DFT results

| Compound | Symmetry | Theory | Result |
|---|---|---|---|
| Rb3NbPoSe3 | R3m | r2SCAN+rVV10 | electric field gradient (EFG) V_zz at rubidium nuclei -4.35 ×10²¹ V/m²; EFG asymmetry parameter η at the Rb site 0.25; magnitude of e²qQ/h at the Rb site 14.0 MHz; highest pure quadrupole resonance frequency of rubidium 7.09 MHz; electric field gradient (EFG) V_zz at niobium nuclei 2.28 ×10²¹ V/m²; EFG asymmetry parameter η at the Nb site 0.00 |
| orthorhombic U2NaO2Br6 | Immm | r2SCAN+rVV10 | electric field gradient (EFG) V_zz at sodium nuclei 0.077 ×10²¹ V/m²; EFG asymmetry parameter η at the Na site 0.83; magnitude of e²qQ/h at the Na site 0.194 MHz; highest pure quadrupole resonance frequency of sodium 0.107 MHz; electric field gradient (EFG) V_zz at oxygen nuclei 1.83 ×10²¹ V/m²; EFG asymmetry parameter η at the O site 0.02 |
| monoclinic Ga2Ir2Sr2B | C2/m | r²SCAN | electric field gradient (EFG) V_zz at strontium nuclei -2.74 ×10²¹ V/m²; EFG asymmetry parameter η at the Sr site 0.03; magnitude of e²qQ/h at the Sr site 20.2 MHz; highest pure quadrupole resonance frequency of strontium 3.36 MHz; electric field gradient (EFG) V_zz at gallium nuclei 8.96 ×10²¹ V/m²; EFG asymmetry parameter η at the Ga site 0.86 |
| tetragonal Sn4RuSc | I4/mcm | r²SCAN | electric field gradient (EFG) V_zz at scandium nuclei -4.97 ×10²¹ V/m²; EFG asymmetry parameter η at the Sc site 0.00; magnitude of e²qQ/h at the Sc site 26.4 MHz; highest pure quadrupole resonance frequency of scandium 5.66 MHz; electric field gradient (EFG) V_zz at ruthenium nuclei -1.63 ×10²¹ V/m²; EFG asymmetry parameter η at the Ru site 0.00 |
| tetragonal ZnNiYGe2 | I-4m2 | r²SCAN | electric field gradient (EFG) V_zz at yttrium nuclei 1.04 ×10²¹ V/m²; EFG asymmetry parameter η at the Y site 0.00; electric field gradient (EFG) V_zz at nickel nuclei 0.44 ×10²¹ V/m²; EFG asymmetry parameter η at the Ni site 0.00; magnitude of e²qQ/h at the Ni site 1.72 MHz; highest pure quadrupole resonance frequency of nickel 0.858 MHz |
| orthorhombic InIr2RhMg2Y3 | Amm2 | r²SCAN | electric field gradient (EFG) V_zz at indium nuclei -4.47 ×10²¹ V/m²; EFG asymmetry parameter η at the In site 0.59; magnitude of e²qQ/h at the In site 83.5 MHz; highest pure quadrupole resonance frequency of indium 13.5 MHz |
| tetragonal ScCaNaF6 | P4_2nm | r²SCAN | electric field gradient (EFG) V_zz at sodium nuclei 0.56 ×10²¹ V/m²; EFG asymmetry parameter η at the Na site 0.75; magnitude of e²qQ/h at the Na site 1.41 MHz; highest pure quadrupole resonance frequency of sodium 0.768 MHz; electric field gradient (EFG) V_zz at calcium nuclei 2.11 ×10²¹ V/m²; EFG asymmetry parameter η at the Ca site 0.14 |
| tetragonal C10H6Br4Cl2HgN2 | P-4b2 | r2SCAN+rVV10 | electric field gradient (EFG) V_zz at nitrogen nuclei -6.45 ×10²¹ V/m²; magnitude of e²qQ/h at the N site 3.19 MHz; highest pure quadrupole resonance frequency of nitrogen 2.57 MHz; electric field gradient (EFG) V_zz at bromine nuclei 78.2 ×10²¹ V/m²; EFG asymmetry parameter η at the Br site 0.07 |
| rhombohedral CoV3Zr2 | R-3m | r²SCAN | electric field gradient (EFG) V_zz at zirconium nuclei -4.64 ×10²¹ V/m²; EFG asymmetry parameter η at the Zr site 0.00; magnitude of e²qQ/h at the Zr site 19.7 MHz; highest pure quadrupole resonance frequency of zirconium 5.92 MHz; electric field gradient (EFG) V_zz at vanadium nuclei 0.64 ×10²¹ V/m²; EFG asymmetry parameter η at the V site 0.72 |
| orthorhombic Pd4MoNb | Pmmm | r²SCAN | electric field gradient (EFG) V_zz at niobium nuclei -3.73 ×10²¹ V/m²; EFG asymmetry parameter η at the Nb site 0.44; magnitude of e²qQ/h at the Nb site 28.9 MHz; highest pure quadrupole resonance frequency of niobium 4.73 MHz; electric field gradient (EFG) V_zz at molybdenum nuclei -1.46 ×10²¹ V/m²; EFG asymmetry parameter η at the Mo site 0.26 |
| cubic BiPt4La | F-43m | r²SCAN | electric field gradient (EFG) V_zz at lanthanum nuclei 0.00 ×10²¹ V/m²; electric field gradient (EFG) V_zz at bismuth nuclei 0.00 ×10²¹ V/m² |
| LaVSe3 | Pnma | r²SCAN | electric field gradient (EFG) V_zz at lanthanum nuclei -1.77 ×10²¹ V/m²; EFG asymmetry parameter η at the La site 0.27; magnitude of e²qQ/h at the La site 8.81 MHz; highest pure quadrupole resonance frequency of lanthanum 1.87 MHz; electric field gradient (EFG) V_zz at vanadium nuclei 1.55 ×10²¹ V/m²; EFG asymmetry parameter η at the V site 0.83 |